DFT results

We ran LDA on Rb<sub>2</sub>Pt (Fm-3m) and found that its volume per atom is 35.9 Å³ per atom.
We ran r2SCAN on Sc3CrFe8 (R3m) and found that its Sc 3d projected DOS at the Fermi level (states/eV per Sc atom) is 0.50, its Cr 3d projected DOS at the Fermi level (states/eV per Cr atom) is 0.75 and its Fe 3d projected DOS at the Fermi level (states/eV per Fe atom) is 0.70.
We ran r2SCAN on MoB2 (P63/mmc) and found that its absorption cross section per unit volume of a small sphere in water from 400 to 700 nm is 13 μm²/μm³ and its absorption cross section per unit volume of a small sphere in water from 700 to 1350 nm is 5.7 μm²/μm³.
When Ti4V3 (P21/m) is calculated with r2SCAN, the largest spin magnetic moment in an atom-centered sphere is 2.06 Bohr magnetons.
We ran r2SCAN on Sn<sub>2</sub>OClF (Cmme) and found that its Sn–O nearest-neighbor distance is 2.25 angstrom, its Sn–F nearest-neighbor distance is 2.47 angstrom and its Sn–Cl nearest-neighbor distance is 3.03 angstrom.
We ran r2SCAN+rVV10 on (H<sub>3</sub>O)<sub>2</sub>HfF<sub>6</sub> (C2/c) and found that its density of states effective mass for electrons is 34 m₀, its electron effective density of states (Nc) at 300 K is 4.9e+21 cm^-3, its energy distance from the lowest conduction band to the next is 0.00 eV, its effective hole mass is 18 m₀, its m<sub>dh</sub>* is 26 m₀ and its effective density of states in the valence band at 300 K is 3.2e+21 cm^-3.
When orthorhombic MgTiSb2O8 (Cmm2, no. 35) (temperature: 300, grain: 20, mass of: Ti, mass: 121.8) is calculated with Boltzmann equation in PET-MAD, on a structure that the potential relaxed and DFT didn't, with Ti's mass set to 121.8, the orientationally averaged lattice thermal conductivity κ<sub>lat</sub> with boundary scattering in 20 nm grains and one element's mass modified (ML potential, BTE, T = 300 K) is 5.43 W/m-K.
When Sr<sub>5</sub>Zn<sub>2</sub>Bi<sub>5</sub> (C2/m) is calculated with r2SCAN+rVV10, the free-carrier plasma frequency is 1.84 eV, the rms band velocity at the Fermi level is 3.88 ×10⁵ m/s, the bulk resistivity × electron mean free path is 60.8 ×10⁻¹⁶ Ω m², the smallest intraband plasma frequency is 0.74 eV, the plasma frequency along the direction where it is highest is 2.34 eV and the resistivity–mean free path product along the best axis is 35.8 ×10⁻¹⁶ Ω m².
We ran r2SCAN and r2SCAN+rVV10 on Cu<sub>3</sub>TaTe<sub>2</sub>Se<sub>2</sub> (Cmm2) (remark: signs depend on the cell's orientation) and found that its Pockels coefficient r<sub>51</sub> is -1.60 pm/V, its Pockels coefficient r<sub>13</sub> is -1.20 pm/V, its Pockels coefficient r<sub>33</sub> is 0.94 pm/V, its Pockels coefficient r<sub>23</sub> is 0.56 pm/V and its Pockels coefficient r<sub>42</sub> is 0.41 pm/V.
When BaBi<sub>2</sub>SnS<sub>6</sub> (R3) is calculated with r2SCAN+rVV10, the volume per atom is 27.3 Å³ per atom.
When hexagonal La(0001) on a WN(0001) substrate is calculated with r2SCAN+rVV10, the work of separation is 4.93 J m-2, the closest atomic contact across the interface is 2.30 angstrom and the CPD is -3.75 eV.
When ordered Sn<sub>0.5</sub>Ge<sub>0.5</sub>S (Pm) is calculated with HSE06, the calculated bandgap in the monolayer limit is 2.34 eV.